Simulation summary

| crystal | space group | method | result |
|---|---|---|---|
| tetragonal CdOs$_2$ZrSc$_2$ | P4/mmm | r²SCAN | conventional cell volume 111.8 Å³; number of formula units Z 1 |
| cubic CaMg$_3$ | Pm$\bar{3}$m | GGA-PBEsol | conventional cell volume 105.7 Å³; number of atoms in the cell 4 |
| Zn3MoN4 | Pmn21 | PET-OMAD-S (machine-learned potential) | conventional cell volume (Z = 2) 191.9 Å³; volume per atom 11.99 Å³ |
| orthorhombic ZnRh$_2$Ta | Pmmm | GGA-PBEsol | conventional cell volume (Z = 1) 57.53 Å³ |
| trigonal Zn$_5$CdS$_4$Se$_2$ | P3m1 | r²SCAN | conventional cell volume 257.8 Å³; number of atoms in the cell 12 |
| rhombohedral Hg$_3$Mg$_2$S$_5$ | R$\bar{3}$m | OFR2 | conventional cell volume (hexagonal axes) 582.2 Å³; number of formula units Z 3 |
| hexagonal Ga$_2$Ca | P6/mmm | PBE+D3 | conventional cell volume 66.65 Å³; number of formula units Z 1 |
| SrY2S4 | P2/m | r²SCAN | conventional cell volume (7 atoms) 190.3 Å³; volume per atom 27.18 Å³ |
| tetragonal PdLi$_2$I$_6$ | I4/mmm | GGA-PBE | conventional cell volume 654.1 Å³; number of formula units Z 2; volume per atom 36.34 Å³ |
| Co4NiCu | P-6 | r²SCAN | conventional cell volume (Z = 1) 64.80 Å³ |
| Ba3LaInP4 | P-43n | HSE | conventional cell volume (Z = 8) 2249 Å³ |
| 3C-silicon carbide | - | MACE-MPA-0 (machine-learned potential) | conventional cell volume (8 atoms) 84.40 Å³ |
| trigonal Al$_2$Co$_6$NbHfTa$_2$ | P3m1 | optB88-vdW | conventional cell volume 161.2 Å³; number of atoms in the cell 12 |
| Ba4Ir2O9 | P-3m1 | GGA-PBEsol | conventional cell volume 234.4 Å³; number of atoms in the cell 15 |
| Cr3Si-type AlMo$_3$ | - | SCAN | conventional cell volume 120.1 Å³; number of formula units Z 2; volume per atom 15.01 Å³ |
| orthorhombic CSi$_3$ | Pmmn | DFT-LDA | conventional cell volume (Z = 2) 114.6 Å³ |
| orthorhombic W$_2$NbCN$_2$ | Amm2 | r²SCAN | conventional cell volume (12 atoms) 125.9 Å³ |
| rhombohedral BeCdSSe | R3m | PET-OMAD-S (machine-learned potential) | conventional cell volume (hexagonal axes) 247.6 Å³; number of atoms in the cell 12; volume per atom 20.63 Å³ |
| cubic ordered AgBr$_{0.75}$Cl$_{0.25}$ | Pm$\bar{3}$m | GGA-PBEsol | conventional cell volume (8 atoms) 178.5 Å³ |
| cubic BaIrO$_3$ (barium iridate) | Pm$\bar{3}$m | optB86b-vdW | conventional cell volume 65.55 Å³; number of formula units Z 1 |
| tetragonal HfAgBaNaS$_4$ | P$\bar{4}$2c | HSE | conventional cell volume (16 atoms) 415.6 Å³ |
| MgCd2S3 | Imm2 | GGA-PBEsol | conventional cell volume (12 atoms) 287.9 Å³; volume per atom 23.99 Å³ |
| ilmenite cadmium metastannate | R$\bar{3}$ | PET-OMat-S+D3(BJ) (machine-learned potential) | conventional cell volume (hexagonal axes, Z = 6) 399.5 Å³ |
| elpasolite GaKCs$_2$F$_6$ | - | r²SCAN | conventional cell volume (40 atoms) 723.6 Å³; volume per atom 18.09 Å³ |
| rhombohedral BiZn$_3$Ca$_3$Sb$_2$H$_3$ | R3 | GGA-PBEsol | conventional cell volume (hexagonal axes, 36 atoms) 693.6 Å³; volume per atom 19.27 Å³ |
| rhombohedral SrRaBr$_4$ | R$\bar{3}$m | GGA-PBEsol | conventional cell volume (hexagonal axes) 644.1 Å³; number of formula units Z 3 |
| InSe | Cm | vdW-DF-C09 | conventional cell volume (8 atoms) 235.0 Å³ |
| monoclinic Zn$_2$Ca$_3$Li$_2$P$_4$ | C2/m | r2SCAN+rVV10 | conventional cell volume 432.1 Å³; number of formula units Z 2 |
| rhombohedral ZnGeO$_3$ (zinc metagermanate) | R$\bar{3}$ | PET-OMat-S (machine-learned potential) | conventional cell volume (hexagonal axes, 60 atoms) 629.8 Å³ |
| orthorhombic MoW$_2$TiSi$_8$ | Pmmm | GGA-PBEsol | conventional cell volume 161.2 Å³; number of atoms in the cell 12 |
| hexagonal NbNaN$_2$ | P6$_3$/mmc | r2SCAN+rVV10 | conventional cell volume 94.88 Å³; number of atoms in the cell 8 |
| monoclinic SnTiS$_3$ | P2$_1$/m | r2SCAN+rVV10 | conventional cell volume (Z = 2) 214.5 Å³; volume per atom 21.45 Å³ |